Calculated properties

crystal  space group  case  method  remark  result
TiHf3SSe7  P3m1  -  PBEsol+DMFT  -  highest long-lived on-site d-electron moment in the paramagnetic (PM) phase 0.039 μB; largest instantaneous d-electron local moment 1.443 μB
Hf3Ta2Co2  C2/m, #12  at 8 gigapascals  PBEsol+DMFT  -  highest long-lived on-site d-electron moment in the paramagnetic (PM) phase 0.117 μB; largest instantaneous d-electron local moment 1.416 μB; quasiparticle mass enhancement 1/Z 1.099
La2Ni2O5  C2/c  Se substituting for O (4-fold site), 1 in 20  PBEsol+DMFT  -  highest long-lived on-site d-electron moment in the paramagnetic (PM) phase 1.796 μB; largest instantaneous d-electron local moment 1.868 μB
Ag8Fe  I4/mmm, #139  -  PBEsol+DMFT  not the ground state  highest long-lived on-site d-electron moment in the paramagnetic (PM) phase 2.787 μB; largest instantaneous d-electron local moment 2.855 μB
BaIrRh2In4  R-3m, #166  +4.5% (11-20) biaxial strain, out-of-plane dimension fixed  PBEsol+DMFT  -  highest long-lived on-site d-electron moment in the paramagnetic (PM) phase 0.070 μB; largest instantaneous d-electron local moment 1.150 μB; quasiparticle mass enhancement 1/Z 1.064
Fe2Co4AlZn  P4/nmm, #129  -  PBEsol+DMFT  -  highest long-lived on-site d-electron moment in the paramagnetic (PM) phase 2.513 μB; largest instantaneous d-electron local moment 2.736 μB
AgCoRhF6  P312, #149  -  PBEsol+DMFT  -  highest long-lived on-site d-electron moment in the paramagnetic (PM) phase 2.930 μB; largest instantaneous d-electron local moment 2.942 μB
ZrNiCuZn  F-43m, #216  Pt replacing Ni (Pt_Ni), sublattice concentration 1/8  PBEsol+DMFT  -  highest long-lived on-site d-electron moment in the paramagnetic (PM) phase 0.110 μB; largest instantaneous d-electron local moment 1.002 μB
Mn5Al8  R3m, #160  Cd replacing Al (Cd_Al) (next to 9 Al and 3 Mn), sublattice concentration 1/16  PBEsol+DMFT  -  highest long-lived on-site d-electron moment in the paramagnetic (PM) phase 1.843 μB; largest instantaneous d-electron local moment 2.571 μB
Fe3Cu  Cmcm, #63  -  PBEsol+DMFT  -  highest long-lived on-site d-electron moment in the paramagnetic (PM) phase 1.892 μB; largest instantaneous d-electron local moment 2.416 μB
IrPd2  I4/mmm  at 8 GPa  PBEsol+DMFT  -  highest long-lived on-site d-electron moment in the paramagnetic (PM) phase 0.055 μB; largest instantaneous d-electron local moment 0.767 μB; quasiparticle mass enhancement 1/Z 1.056
SrHfPd2  P4/mmm, #123  -  PBEsol+DMFT  -  highest long-lived on-site d-electron moment in the paramagnetic (PM) phase 0.014 μB; largest instantaneous d-electron local moment 0.703 μB; quasiparticle mass enhancement 1/Z 1.005
V2MoS6  P-1, #2  -  PBEsol+DMFT  -  highest long-lived on-site d-electron moment in the paramagnetic (PM) phase 0.616 μB; largest instantaneous d-electron local moment 1.862 μB; quasiparticle mass enhancement 1/Z 1.427
Ca4NiO6  R-3c, #167  -  PBEsol+DMFT  -  highest long-lived on-site d-electron moment in the paramagnetic (PM) phase 0.000 μB; largest instantaneous d-electron local moment 1.185 μB
SrPdAuSi2  F222, #22  -  PBEsol+DMFT  -  highest long-lived on-site d-electron moment in the paramagnetic (PM) phase 0.013 μB; largest instantaneous d-electron local moment 0.677 μB; quasiparticle mass enhancement 1/Z 1.006
ordered TiI1.5Br1.5  Amm2, #38  -  PBEsol+DMFT  -  highest long-lived on-site d-electron moment in the paramagnetic (PM) phase 0.640 μB; largest instantaneous d-electron local moment 1.514 μB; quasiparticle mass enhancement 1/Z 1.729
Fe2CoSnN  P4/mmm, #123  neutral antisite Co on the Sn sublattice (Co_Sn), supercell size: 30 atoms  PBEsol+DMFT  -  highest long-lived on-site d-electron moment in the paramagnetic (PM) phase 1.599 μB; largest instantaneous d-electron local moment 2.123 μB
1T-MnSe2  P-3m1  -  PBEsol+DMFT  -  highest long-lived on-site d-electron moment in the paramagnetic (PM) phase 3.117 μB; largest instantaneous d-electron local moment 3.361 μB
AuNi5  C2/m, #12  at 16 gigapascals  PBEsol+DMFT  -  highest long-lived on-site d-electron moment in the paramagnetic (PM) phase 0.326 μB; largest instantaneous d-electron local moment 1.034 μB; quasiparticle mass enhancement 1/Z 2.224
ZrNiInSe3  Cmcm, #63  Mn replacing Ni (Mn_Ni), sublattice concentration 1/6  PBEsol+DMFT  -  highest long-lived on-site d-electron moment in the paramagnetic (PM) phase 4.154 μB; largest instantaneous d-electron local moment 4.232 μB
Rh3Co2  Cmmm  -  PBEsol+DMFT  -  highest long-lived on-site d-electron moment in the paramagnetic (PM) phase 0.885 μB; largest instantaneous d-electron local moment 1.691 μB; quasiparticle mass enhancement 1/Z 1.885
Ti4MnAu3  P4/mmm, #123  -  PBEsol+DMFT  -  highest long-lived on-site d-electron moment in the paramagnetic (PM) phase 0.498 μB; largest instantaneous d-electron local moment 1.815 μB; quasiparticle mass enhancement 1/Z 1.399
Mn3GaVSe8  R3m, #160  -  PBEsol+DMFT  -  highest long-lived on-site d-electron moment in the paramagnetic (PM) phase 2.338 μB; largest instantaneous d-electron local moment 2.789 μB
Fe2PtPd  P4/mmm  +1.6% biaxial strain in the (001) plane  PBEsol+DMFT  -  highest long-lived on-site d-electron moment in the paramagnetic (PM) phase 2.787 μB; largest instantaneous d-electron local moment 2.942 μB
TiMn4Sn  F-43m, #216  neutral antisite Ti on the Mn sublattice (Ti_Mn), supercell size: 24 atoms  PBEsol+DMFT  -  highest long-lived on-site d-electron moment in the paramagnetic (PM) phase 0.845 μB; largest instantaneous d-electron local moment 2.164 μB
HfNi2P2  P-3m1, #164  -  PBEsol+DMFT  -  highest long-lived on-site d-electron moment in the paramagnetic (PM) phase 0.089 μB; largest instantaneous d-electron local moment 1.004 μB; quasiparticle mass enhancement 1/Z 1.225
TiOsIn2  F-43m, #216  -  PBEsol+DMFT  -  highest long-lived on-site d-electron moment in the paramagnetic (PM) phase 0.035 μB; largest instantaneous d-electron local moment 1.605 μB; quasiparticle mass enhancement 1/Z 1.078
antiperovskite Co4N  -  at 8 gigapascals  PBEsol+DMFT  -  highest long-lived on-site d-electron moment in the paramagnetic (PM) phase 1.676 μB; largest instantaneous d-electron local moment 1.896 μB
Cr5Ga2C3  R-3m  -  PBEsol+DMFT  -  highest long-lived on-site d-electron moment in the paramagnetic (PM) phase 0.514 μB; largest instantaneous d-electron local moment 1.978 μB; quasiparticle mass enhancement 1/Z 1.422
CoIr3Ge2  P-6m2, #187  at 8 gigapascals  PBEsol+DMFT  -  highest long-lived on-site d-electron moment in the paramagnetic (PM) phase 0.220 μB; largest instantaneous d-electron local moment 1.423 μB; quasiparticle mass enhancement 1/Z 1.202
MnPb2  I4/mcm  -  PBEsol+DMFT  -  highest long-lived on-site d-electron moment in the paramagnetic (PM) phase 3.612 μB; largest instantaneous d-electron local moment 3.731 μB
Rb2MnSnS4  I-42m, #121  -  PBEsol+DMFT  -  highest long-lived on-site d-electron moment in the paramagnetic (PM) phase 4.793 μB; largest instantaneous d-electron local moment 4.814 μB